Formula & Case & Theory & Remark & Lowest stable charge [e] \\
\hline
alpha-aluminum(III) oxide & Ga_Al-Mg_Al pair & hybrid DFT (HSE06) & some electrons of Ga_Al–Mg_Al(-3) may be the host's own; shallow levels aren't counted & -3 \\